DFT results

1. TaAs [I41md]: CHGNet 0.3.0 (machine-learned potential) conventional cell volume 141.1 Å³, number of atoms in the cell 8, volume per atom 17.64 Å³
2. S1 Ti2 [P-3m1, no. 164]: r²SCAN volume of the unit cell (Z = 1) 48.45 Å³
3. CH2N4 [P1, no. 1]: r2SCAN+D3(BJ) unit cell volume 69.93 Å³, number of atoms in the cell 7
4. Al2 Co3 Zr1 [P4/mmm, no. 123]: SevenNet-0 (machine-learned potential) unit cell volume 79.69 Å³, number of atoms in the cell 6
5. As1 Ga3 In1 P3 [Cm, no. 8]: GGA-PBE volume of the conventional unit cell 365.7 Å³, number of formula units Z 2
6. BaGa4Se7 (BGSe) [Pc, no. 7]: HSE06+D3 volume of the conventional unit cell (24 atoms) 606.2 Å³, volume per atom 25.26 Å³
7. CuAu-type NaBi: GGA-PBEsol unit-cell volume (2 atoms) 55.59 Å³, volume per atom 27.79 Å³
8. B20 CoGe [P213]: GGA-PBEsol volume of the unit cell 95.34 Å³, number of atoms in the cell 8
9. Al1 In1 P1 Sb1 [Pmm2, no. 25]: PET-MAD-S 1.6 (machine-learned potential) unit-cell volume 108.9 Å³, number of formula units Z 1
10. Ge2 Se7 W1 [C2, no. 5]: r2SCAN+rVV10 cell volume V (80 atoms) 2198 Å³, volume per atom 27.48 Å³
11. B1 I1 N2 Sr2 [R-3m, no. 166]: BEEF-vdW unit cell volume (hexagonal axes, 18 atoms) 437.7 Å³
12. CuScO2 (copper scandium oxide) [R-3m, no. 166]: PW91 cell volume (hexagonal axes, 12 atoms) 132.5 Å³, volume per atom 11.04 Å³
13. Br5 Cs2 O1 Ta1 [I4mm, no. 107]: PET-MAD-S 1.6 (machine-learned potential) unit-cell volume (18 atoms) 613.0 Å³, volume per atom 34.05 Å³
14. Ag1 Au1 Ba1 Mg2 [I4mm, no. 107]: r2SCAN+SOC volume of the unit cell 257.2 Å³, number of formula units Z 2
15. Ag1 Al3 Ni2 [Cmmm, no. 65]: LDA conventional cell volume (Z = 2) 151.3 Å³
16. Hf1 N2 Ti1 [P4/mmm, no. 123]: GGA-PBE cell volume V (4 atoms) 42.91 Å³